r2SCAN meta-GGA gives monoclinic Pd4Pt3In (C2/m, No. 12) a modulus of rigidity of 60 GPa and a modulus of elasticity in tension of 163 GPa. r2SCAN meta-GGA gives orthorhombic Nb5B6 (Cmmm, No. 65) a modulus of rigidity of 213 GPa, a modulus of elasticity in tension of 511 GPa, a Poisson ratio of 0.20, a density of 7.40 g/cm³, a bulk modulus of 280 GPa and a universal elastic anisotropy (A_U) of 0.09. r2SCAN meta-GGA gives tetragonal PdPtAu6 (P4/mmm, No. 123) a modulus of rigidity of 22.3 GPa, a modulus of elasticity in tension of 64.0 GPa, a Poisson ratio of 0.44, a density of 18.3 g/cm³, a bulk modulus of 169 GPa and a universal elastic anisotropy (A_U) of 0.87. r2SCAN meta-GGA gives Nb4V2Mo3 (P-3m1) a modulus of rigidity of 62.2 GPa, a modulus of elasticity in tension of 168 GPa, a Poisson ratio of 0.35, a density of 8.67 g/cm³, a bulk modulus of 188 GPa and a universal elastic anisotropy (A_U) of 0.83. r2SCAN meta-GGA gives tetragonal MgRu4Sn6 (I-42m, No. 121) a modulus of rigidity of 49.2 GPa, a modulus of elasticity in tension of 130 GPa, a Poisson ratio of 0.32, a density of 8.26 g/cm³, a bulk modulus of 121 GPa and a universal elastic anisotropy (A_U) of 0.42. r2SCAN meta-GGA gives hexagonal MnMoN2 (P6_3/mmc, No. 194) a modulus of rigidity of 134 GPa and a modulus of elasticity in tension of 342 GPa. r2SCAN meta-GGA gives orthorhombic Ta3Mo2Os (Cmmm, No. 65) a modulus of rigidity of 124 GPa and a modulus of elasticity in tension of 321 GPa. r²SCAN+D4 gives orthorhombic ScAsTe (Pnma, No. 62) a modulus of rigidity of 50 GPa and a modulus of elasticity in tension of 123 GPa. r2SCAN meta-GGA gives orthorhombic ScPtSi (Pnma, No. 62) a modulus of rigidity of 67.1 GPa, a modulus of elasticity in tension of 177 GPa, a Poisson ratio of 0.32, a density of 8.95 g/cm³, a bulk modulus of 157 GPa and a universal elastic anisotropy (A_U) of 0.50. r2SCAN meta-GGA predicts that monoclinic LaHfF7 (P2_1, No. 4) has a modulus of rigidity of 23.2 GPa, a modulus of elasticity in tension of 59.0 GPa, a Poisson ratio of 0.27, a density of 4.81 g/cm³, a bulk modulus of 40.4 GPa and a universal elastic anisotropy (A_U) of 4.0. r2SCAN meta-GGA predicts that rhombohedral KZn2(BO3)Cl2 (R32, No. 155) has a modulus of rigidity of 14.6 GPa, a modulus of elasticity in tension of 38.3 GPa, a Poisson ratio of 0.31, a density of 2.67 g/cm³, a bulk modulus of 27.0 GPa and a universal elastic anisotropy (A_U) of 3.8. r2SCAN meta-GGA predicts that tetragonal Ti4CrFe3 (P4/mmm, No. 123) has a modulus of rigidity of 100 GPa, a modulus of elasticity in tension of 253 GPa, a Poisson ratio of 0.26, a density of 6.51 g/cm³, a bulk modulus of 178 GPa and a universal elastic anisotropy (A_U) of 0.25. r2SCAN meta-GGA gives triclinic ordered Sn1.5Si0.5O6P (P1, No. 1) a modulus of rigidity of 44 GPa and a modulus of elasticity in tension of 105 GPa. r2SCAN meta-GGA gives orthorhombic ErPtGa (Pnma, No. 62) a modulus of rigidity of 35.8 GPa, a modulus of elasticity in tension of 98.4 GPa, a Poisson ratio of 0.37, a density of 12.6 g/cm³, a bulk modulus of 127 GPa and a universal elastic anisotropy (A_U) of 1.1. r2SCAN meta-GGA gives Pb16CuZr12Ti3O48 (P1) a modulus of rigidity of 49 GPa and a modulus of elasticity in tension of 126 GPa. r2SCAN meta-GGA predicts that Fe3Ir5 (Cmmm) has a modulus of rigidity of 140 GPa, a modulus of elasticity in tension of 360 GPa, a Poisson ratio of 0.28, a density of 17.3 g/cm³, a bulk modulus of 276 GPa and a universal elastic anisotropy (A_U) of 0.59.